According to r2SCAN, indium monosulfide in #194 has a cell volume (8 atoms) of 220.1 Å³ and a volume per atom of 27.51 Å³.

At the SevenNet-l3i5 (machine-learned potential) level, Al3Ru2Zn in #65 shows a unit-cell volume of 166.2 Å³, a number of atoms in the cell of 12 and a volume per atom of 13.85 Å³.

According to r2SCAN, zinc thioaluminate in #8 has a unit cell volume of 325.5 Å³ and a number of atoms in the cell of 14.

At the r2SCAN0 level, As4B2GeO13Si in #1 shows a unit cell volume of 331.0 Å³, a number of atoms in the cell of 21 and a volume per atom of 15.76 Å³.

At the PET-OMat-S (machine-learned potential) level, Ir5Mn in #10 shows a cell volume V of 85.38 Å³ and a number of formula units Z of 1.

According to BEEF-vdW, HgCd5S4Te2 in P3m1 has a unit cell volume (Z = 1) of 361.3 Å³ and a volume per atom of 30.11 Å³.

At the PBE+D3(BJ) level, GaSSb3Se3Te2 in #8 shows a conventional cell volume (20 atoms) of 544.5 Å³.

At the GFN1-xTB (tight binding) level, NbSSe in #156 shows a cell volume (12 atoms) of 202.0 Å³ and a volume per atom of 16.83 Å³.

At the PET-OMAD-S (machine-learned potential) level, MgCdTe2 in R3m shows a cell volume (hexagonal axes) of 405.3 Å³ and a number of formula units Z of 3.

At the PBEsol level, ordered Li0.5Na0.5AgI2 in #121 shows a volume of the conventional unit cell of 563.0 Å³ and a number of atoms in the cell of 16.

According to r2SCAN, Al4AuCuSr2 in #38 has a unit cell volume (Z = 2) of 358.7 Å³ and a volume per atom of 22.42 Å³.

According to SevenNet-l3i5 (machine-learned potential), HfSnS4 in P-421m has a volume of the unit cell (12 atoms) of 279.8 Å³ and a volume per atom of 23.32 Å³.

At the EAM (force field) level, AlCu in R-3m shows a unit-cell volume (hexagonal axes) of 77.90 Å³, a number of formula units Z of 3 and a volume per atom of 12.98 Å³.

At the r2SCAN level, Ga2STi6 in #225 shows a cell volume (36 atoms) of 601.8 Å³.

According to SevenNet-l3i5 (machine-learned potential), CInV2 in #194 has a unit-cell volume of 107.8 Å³, a number of formula units Z of 2 and a volume per atom of 13.47 Å³.

At the r2SCAN+rVV10 level, NP3S3 in #146 shows a cell volume (hexagonal axes) of 429.2 Å³ and a number of atoms in the cell of 21.

At the r2SCAN+U level, Nb2O9V4 in #165 shows a unit cell volume of 328.2 Å³ and a number of atoms in the cell of 30.

According to PBEsol+D3(BJ), rock-salt strontium selenide has a unit cell volume (Z = 4) of 229.3 Å³ and a volume per atom of 28.66 Å³.

According to vdW-DF3-opt2, Pt4ScY3 in #123 has a unit cell volume of 160.0 Å³ and a number of formula units Z of 1.

According to r2SCAN+U, Li3MoNaO5 in #2 has a volume of the conventional unit cell (20 atoms) of 200.4 Å³.

At the PBEsol level, Zr2TiN3 in Immm shows a unit cell volume of 132.4 Å³ and a number of formula units Z of 2.

According to r2SCAN, HfLa3O12TaZn3 in #206 has a conventional cell volume (160 atoms) of 2158 Å³.

At the r2SCAN level, Ca4F4SeTe in #65 shows a conventional cell volume of 370.8 Å³, a number of formula units Z of 2 and a volume per atom of 18.54 Å³.

According to rVV10, PtS6WZr in #156 has a unit cell volume of 183.3 Å³ and a number of formula units Z of 1.

According to r2SCAN, ordered Mg0.25Zn0.75S in #160 has a unit cell volume (hexagonal axes, 24 atoms) of 469.4 Å³.

According to rev-vdW-DF2, AgK in #166 has a unit cell volume (hexagonal axes) of 481.0 Å³ and a number of atoms in the cell of 12.

At the B3LYP level, weissbergite (thallium antimony sulfide) (remark: it relaxed far from the starting structure) shows a unit cell volume of 538.2 Å³, a number of formula units Z of 4 and a volume per atom of 33.64 Å³.

At the r2SCAN+rVV10 level, AgBa2Sb3 in #69 shows a cell volume V of 1636 Å³ and a number of atoms in the cell of 48.

According to PBEsol, orthorhombic cesium lead tribromide has a volume of the conventional unit cell of 734.4 Å³ and a number of formula units Z of 4.

According to r2SCAN, Cd6SeTe5 in #8 has a cell volume V of 819.3 Å³ and a number of formula units Z of 2.

At the r2SCAN+U level, BaFe4LuO7 in #1 shows a unit cell volume (13 atoms) of 177.3 Å³.

At the r2SCAN level, GaKSe3 in #36 shows a volume of the conventional unit cell of 549.4 Å³ and a number of atoms in the cell of 20.